DFT results

formula; space group; case; functional; remark; result
C12H16CdK2N12O16; C2/m; -; r²SCAN+rVV10; -; "elastic constant (C44) 4.7 GPa; elastic constant (C55) 27.5 GPa; elastic constant (C66) 9.3 GPa; elastic constant (C15) 21.5 GPa; elastic constant (C25) 12.0 GPa; elastic constant (C35) 11.6 GPa"
LaCuSe₂; P2₁/c, No. 14; -; HSE06 + spin-orbit coupling; -; undoped Seebeck coefficient (900 K) -42 μV/K
Ba₂Cu₂BiAs; P3̄m1, No. 164; superlattice with a 2 + 2 repeat; PET-MAD-S 1.6 (machine-learned potential); -; volume 28.0 Å³ per atom
SrPd₂Al₁₀; Cmcm, No. 63; -; r2SCAN; -; "states at the Fermi level per eV per atom of its element (Sr 4d) 0.35; states at the Fermi level per eV per atom of its element (Pd 4d) 0.20; states at the Fermi level per eV per atom of its element (Al 3p) 0.23"
LaTiO₂N; I2₁2₁2₁, No. 24; n-type carriers; r²SCAN + spin-orbit coupling; -; "Seebeck coefficient at 900 K (doping 1e+18 per cm³) -770 μV/K; Seebeck coefficient at 900 K (doping 1e+19 per cm³) -572 μV/K; Seebeck coefficient at 900 K (doping 1e+20 per cm³) -375 μV/K; Seebeck coefficient at 900 K (doping 1e+21 per cm³) -186 μV/K"
DyOF; R-3m; S on F's site; r²SCAN with HSE06 band edges; further charges may be stable; "zero phonon line (electron capture at charge 0) 4.46 eV; relaxation energy (electron capture at charge 0) 1.17 eV; mean phonon energy (electron capture at charge 0) 50 meV; lower bound on the Huang Rhys factor (electron capture at charge 0) 23.4; classical barrier to nonradiative capture (electron capture at charge 0) 2.31 eV; emission peak if radiative (electron capture at charge 0) 3.29 eV"
orthorhombic NbB(010) on monoclinic HfO₂(111̄); -; -; r²SCAN+rVV10; this method failed a lab check: work of separation; work of separation 2.39 J/m²
Ca₂BiO₄; Pbam, No. 55; -; r2SCAN; -; "shear modulus 55.3 GPa; Young's modulus 142 GPa; Poisson ratio 0.29; density 5.86 g/cm³; hydrostatic bulk modulus 110 GPa; universal anisotropy index 0.39"